Computed values

Q: What does r²SCAN give for CaHfTiPt2 in I-4m2?
A: The EFG V_zz (Ti) is 2.58 ×10²¹ V/m², the η of the EFG at Ti is 0.00, the Ti quadrupolar coupling magnitude is 15.4 MHz and the highest Ti NQR frequency is 3.30 MHz.